Task: estimate the SCAN result for SiPt (space group I-4m2).
Answer: cell volume 60.45 Å³ and number of formula units Z 2

Q: What does SCAN give for antifluorite lithium telluride?
A: The cell volume is 276.7 Å³, the number of formula units Z is 4 and the volume per atom is 23.06 Å³.

Task: estimate the DFT-PBE result for ScNbO₄ (scandium niobate) (space group Cmmm).
Answer: cell volume 145.3 Å³ and number of atoms in the cell 12

Task: estimate the HISS result for Cd₅S₂Se₃ (space group R-3m).
Answer: cell volume (hexagonal axes) 649.0 Å³ and number of formula units Z 3